r²SCAN run on IrLuSi (Pnma, orthorhombic) finished: DOS at the Fermi level (SOC included) = 0.29 per eV per atom, binding energy per atom relative to free atoms (SOC included) = 6.26 eV atom⁻¹